Simulation summary

Calculations on monoclinic C₂H₄N₂Se₂ in P2₁/c, no. 14 (0.5 GPa) with r2SCAN+D3(BJ) yield a volume of 12.9 Å³ per atom. Calculations on Sr3CrTa2O9 in P-3m1 with r2SCAN+U yield a states at the Fermi level of 0.12 per eV per atom. With optB88-vdW, we obtain for MgSc2Zr in P4/mmm a density of states within about 0.2 eV of the Fermi level of 1.201 states/eV per atom and a mean Fermi velocity of 2.176 10⁵ m/s. With PBEsol, we obtain for CsCuC2 in P42/mmc (+1.5% uniaxial strain along [110]) a theoretical smallest direct gap of 1.574 eV. With r2SCAN, we obtain for monoclinic Pt₂Pd₈Cr in C2/m, no. 12 a states at Fermi level with spin-orbit coupling of 1.40 per eV per atom. With SCAN, we obtain for hexagonal GaW₃C₂ in P6₃/mmc, no. 194 (remark: doubtful: it includes the strain energy of another functional's geometry) a formation energy of 0.27 eV per atom. Calculations on tetragonal CuAg₂PSe₄ in I4̄, no. 82 with r2SCAN yield an electrons per atom (filled shells, Ag 4d) of 9.9, a band centre from the valence band top (filled shells, Ag 4d) of -3.56 eV, an electrons per atom (filled shells, Cu 3d) of 9.8, a band centre from the valence band top (filled shells, Cu 3d) of -1.83 eV, an electrons per atom (filled shells, P 3p) of 2.9 and an electrons per atom (filled shells, Se 4p) of 4.6. Calculations on cubic Ru₇Zr₄As₆ in Im3̄m, no. 229 with r2SCAN yield a plasma frequency of 1.94 eV, a rms Fermi velocity of 2.08 ×10⁵ m/s and a resistivity times mean free path of 34.2 ×10⁻¹⁶ Ω m². Calculations on cubic Fe₄VY in F4̄3m, no. 216 with r2SCAN yield a shear modulus of 58.4 GPa, a Young's modulus of 150 GPa, a Poisson ratio of 0.29, a density of 6.78 g/cm³, a hydrostatic bulk modulus of 117 GPa and a universal anisotropy index of 0.17. Calculations on a phosphorus vacancy (V_P) in orthorhombic CdP₂ (Wyck. 4a, frac. coords. 0.01 0.73 0.15) with HSE06 yield a transition level above valence band (+1/0) of 1.03 eV, a transition level below conduction band (+1/0) of 1.08 eV, a transition level above valence band (0/-1) of 1.12 eV, a transition level below conduction band (0/-1) of 1.00 eV, a transition level above valence band (-1/-2) of 1.98 eV and a transition level below conduction band (-1/-2) of 0.13 eV. Calculations on orthorhombic K₄IBrCl₂F₄ in Amm2, no. 38 with HSE06 yield a density of 2.786 g/cm³, a mean distance to the nearest neighbour of 2.442 Å, a lattice constant a of 5.411 Å, a lattice constant b of 5.415 Å, a lattice constant c of 20.75 Å and a mean distance from Br to its 2 nearest neighbours of 2.238 Å. With r2SCAN, we obtain for Mg4Ti3O10 in P-1 a density of 3.84 g/cm³, an energy above competing phases of 22 meV/atom and a cohesive energy of 6.09 eV/atom. With r2SCAN, we obtain for Ti5ZnSb3 in P63/mcm (remark: metallic, and in good metals electrons carry most of the heat) a bulk over shear modulus of 1.58, a longitudinal sound speed of 5.75 km/s, a transverse sound speed of 3.37 km/s, a mean sound speed of 3.73 km/s, a Debye temperature of 427 K and a minimum lattice thermal conductivity of 1.0 W/(m K). With r2SCAN, we obtain for glassy silicon-tellurium-sulfur (43 at.% Si, 32 at.% Te and 25 at.% S) (remark: a learned potential made the glass) a static dielectric constant of 8.629. With r2SCAN, we obtain for hexagonal ZrN in P6₃/mmc, no. 194 an absorption of a small sphere in water (400 to 700 nm) of 20 μm²/μm³ and an absorption of a small sphere in water (700 to 1350 nm) of 6.3 μm²/μm³. With r2SCAN, we obtain for triclinic AlGa₂AsTe₃ in P1, no. 1 a density of 5.09 g/cm³, an energy above competing phases of 42 meV/atom and a cohesive energy of 3.14 eV/atom. With r2SCAN, we obtain for N on C's site next to Ti on Si's site in 4H-SiC in P63mc a binding energy (positive if they attract) (N_C(+1) + Ti_Si(0) → N_C–Ti_Si(+1)) of 0.53 eV and a binding energy (positive if they attract) (N_C(+1) + Ti_Si(-1) → N_C–Ti_Si(0)) of 1.30 eV. Calculations on a substitutional germanium impurity at the silicon site (Ge_Si) (8-fold site) in orthorhombic Ni₄V₃Si₄ in Immm, no. 71 (1 in every 12 substituted) with BLYP yield a density of states within about 0.4 eV of the Fermi level of 0.859 states/eV per atom and a largest spin moment on one atom of 0.021 μB. Calculations on tetragonal Zn₂Cu₅Sc in P4/mmm, no. 123 with r2SCAN yield a field gradient Vzz (Sc) of -0.53 ×10²¹ V/m², a field gradient's asymmetry (Sc) of 0.00, a quadrupole coupling size (Sc) of 2.82 MHz and a highest NQR line (Sc) of 0.603 MHz. With r2SCAN, we obtain for Mg3Pt2 in P-3m1 a width of hyperbolic range of 0.00 eV and a mean interband ε2 from 800 to 2500 nm of 27. Calculations on monoclinic Bi₂Rh₂Sr in P2₁/m, no. 11 with r2SCAN yield a density of 9.77 g/cm³, an energy above competing phases of 11 meV/atom, a cohesive energy of 3.92 eV/atom and a states at Fermi level of 0.58 per eV per atom. With r2SCAN, Reuss's bound at 300 K, we obtain for SnTi₂C MAX phase in P6₃/mmc, no. 194 a bulk modulus of 139 GPa. In the lab, it shows a bulk modulus of 152 GPa (MAX phase). With r2SCAN+U, we obtain for monoclinic NiLa₂GeO₆ in P2₁/c, no. 14 an energy above hull of 0.0 meV/atom and a density of 7.11 g/cm³. Calculations on HgAl4As4S in R3m with r2SCAN yield an electron effective mass of 0.16 electron masses.